Simulation summary

| compound | space group | functional | result |
|---|---|---|---|
| Ag3Sn6As | P2_1/m | DFT-r2SCAN | cell volume V 2333 Å³; number of formula units Z 8 |
| TiTeSe2 | Pm | rev-vdW-DF2 | cell volume V 183.8 Å³; number of atoms in the cell 8 |
| RhPtZnGa | Pmmm | DFT-r2SCAN | unit cell volume (4 atoms) 55.52 Å³ |
| WCo | P-6m2 | SCAN | volume of the conventional unit cell 26.03 Å³; number of atoms in the cell 2; volume per atom 13.02 Å³ |
| PtPN | P213 | DFT-PBEsol | unit cell volume 145.1 Å³; number of atoms in the cell 12 |
| Ni7Cu | Fm-3m | DFT-r2SCAN | cell volume 339.3 Å³; number of atoms in the cell 32; volume per atom 10.60 Å³ |
| Tl2PbS2 | R-3m | optB86b-vdW | volume of the unit cell (hexagonal axes) 431.1 Å³; number of atoms in the cell 15; volume per atom 28.74 Å³ |
| Zr4MoZn3 | Cmmm | DFT-r2SCAN | unit cell volume 296.0 Å³; number of atoms in the cell 16; volume per atom 18.50 Å³ |